First-principles data

## HfRu2Ge (P4/mmm)
DFT-PBEsol results
remark: doubtful: the k-mesh, or the interpolation on it, may be too coarse
in-plane (⊥ c) coefficient of linear thermal expansion at room temperature: 7.043 ×10⁻⁶ K⁻¹
α_c at room temperature: 9.655 ×10⁻⁶ K⁻¹